First-principles data

Task: estimate the r²SCAN result for Ge on La's site in amorphous La2O3 (mean over sites, Fermi level at the valence band's top, against Ge and double hcp La) (remark: the same calculation in HSE06 failed its lab check; a learned potential made the glass).
Answer: formation energy of the defect with charge +1 2.23 eV, formation energy of the defect with charge 0 5.41 eV and formation energy of the defect with charge -1 6.74 eV

Q: What does r²SCAN give for a neutral O vacancy (on the site with bonds of Hf 2.12, Zr 2.15, Hf 2.24, Zr 2.26 Å) in ordered ferroelectric HfZrO4 (charge state 0) (remark: this method missed its lab check)?
A: The formation energy with the chemical potential set to half the energy of a free O2 molecule is 6.41 eV.